## VCrB3 in Cmcm
r²SCAN results
states at the Fermi level per eV per atom of its element (V 3d): 0.74
states at the Fermi level per eV per atom of its element (Cr 3d): 1.02
states at the Fermi level per eV per atom of its element (B 2p): 0.060

## LaNiCuGa2 in P4/nmm
r²SCAN results
states at the Fermi level per eV per atom of its element (La 5d): 0.97
states at the Fermi level per eV per atom of its element (La 4f): 0.090
states at the Fermi level per eV per atom of its element (Ni 3d): 0.59
states at the Fermi level per eV per atom of its element (Cu 3d): 0.17
states at the Fermi level per eV per atom of its element (Ga 4s): 0.047
states at the Fermi level per eV per atom of its element (Ga 4p): 0.71

## Zr2TaRu5B2 in P4/mbm
r²SCAN results
states at the Fermi level per eV per atom of its element (Zr 4d): 0.22
states at the Fermi level per eV per atom of its element (Ta 5d): 0.19
states at the Fermi level per eV per atom of its element (Ru 4d): 0.25
states at the Fermi level per eV per atom of its element (B 2p): 0.11

## MnVTe4 in P2/m
r²SCAN+rVV10 results
states at the Fermi level per eV per atom of its element (Mn 3d): 0.15
states at the Fermi level per eV per atom of its element (V 3d): 0.75
states at the Fermi level per eV per atom of its element (Te 5s): 0.009
states at the Fermi level per eV per atom of its element (Te 5p): 0.31

## Ca3Zn2In4 in C2/m
r²SCAN results
states at the Fermi level per eV per atom of its element (Ca 3d): 0.32
states at the Fermi level per eV per atom of its element (Zn 3d): 0.005
states at the Fermi level per eV per atom of its element (In 5s): 0.030
states at the Fermi level per eV per atom of its element (In 5p): 0.29

## NbZnAl in Imma
r²SCAN results
states at the Fermi level per eV per atom of its element (Nb 4d): 0.26
states at the Fermi level per eV per atom of its element (Zn 3d): 0.005
states at the Fermi level per eV per atom of its element (Al 3p): 0.046

## YFe5Al7 in Imm2
r²SCAN results
states at the Fermi level per eV per atom of its element (Y 4d): 0.52
states at the Fermi level per eV per atom of its element (Fe 3d): 0.58
states at the Fermi level per eV per atom of its element (Al 3p): 0.17

## Fe2Pd6Ga in C2/m
r²SCAN results
states at the Fermi level per eV per atom of its element (Fe 3d): 0.67
states at the Fermi level per eV per atom of its element (Pd 4d): 0.26
states at the Fermi level per eV per atom of its element (Ga 4s): 0.071
states at the Fermi level per eV per atom of its element (Ga 4p): 0.36

## Ca2Cu2In in Immm
r²SCAN results
states at the Fermi level per eV per atom of its element (Ca 3d): 0.30
states at the Fermi level per eV per atom of its element (Cu 3d): 0.064
states at the Fermi level per eV per atom of its element (In 5s): 0.029
states at the Fermi level per eV per atom of its element (In 5p): 0.69

## SrLa4Mg5 in P4/mmm
r²SCAN results
states at the Fermi level per eV per atom of its element (Sr 4d): 0.79
states at the Fermi level per eV per atom of its element (La 5d): 1.32
states at the Fermi level per eV per atom of its element (La 4f): 0.11

## Cs5Ce2Cl12 in C2/m
r²SCAN+U results
states at the Fermi level per eV per atom of its element (Ce 5d): 0.002
states at the Fermi level per eV per atom of its element (Ce 4f): 5.33
states at the Fermi level per eV per atom of its element (Cl 3p): 0.039

## Mn3RuRh12 in P4/mmm
r²SCAN results
states at the Fermi level per eV per atom of its element (Mn 3d): 0.50
states at the Fermi level per eV per atom of its element (Ru 4d): 1.27
states at the Fermi level per eV per atom of its element (Rh 4d): 0.99